First-principles data

crystal, space group, theory, surface energy for the energetically favored orientation and termination [J m-2], electron work function for the energetically most favorable surface orientation and termination [eV]
Sr2Zr3N5, R-3m, r2SCAN, 0.97, 1.67